Simulation summary

GGA-PBEsol run on Ni6InGaN (I-4m2) finished: volume of the conventional unit cell (18 atoms) = 201.3 Å³
PET-MAD-S 1.6 (machine-learned potential) run on Al3In intermetallic (Pm-3m, no. 221) finished: unit cell volume = 73.02 Å³, number of formula units Z = 1